Simulation summary

Cu₃CsSe₂ [P-3m1, #164] by r²SCAN => net moment 0.00 μB/formula unit
GaInCo₃O₆ [Cm, #8] by r²SCAN => net magnetic moment 0.00 μB per formula unit
ThOF2 [Pnma] by r²SCANh => total magnetic moment per formula unit 0.00 μB
Na3Mg(CO3)(PO4) [P21/m] by r²SCAN+U => total magnetic moment 0.00 μB/formula unit
TaFeIr2 [I-4m2] by HSE12s (remark: not the ground state) => total magnetic moment 3.75 μB per formula unit
Bi₂Na₄O [P2/m, #10] by vdW-DF3-opt2 => total spin moment 0.00 μB/formula unit
WIn₄O₅ [P2₁, #4] by r²SCAN => total magnetic moment 0.00 μB/formula unit
tetragonal pentavanadium trisilicide by PBE+D3 => magnetic moment per formula unit 0.00 μB